DFT results

RbNi$_2$In$_9$ (space group P6/mmm); derived from VASP (r2SCAN) and from the RPA on formation and cohesion (on r2SCAN's orbitals); unsigned error in the DFT E$_{form}$ relative to RPA 0.038 eV per atom